First-principles data

We ran r²SCAN on Ga3V8Mo4S24 [P1] and found that its avg. Bader charge (Ga) is 1.31 e, its avg. Bader charge (V) is 1.49 e, its avg. Bader charge (Mo) is 1.27 e and its avg. Bader charge (S) is -0.87 e.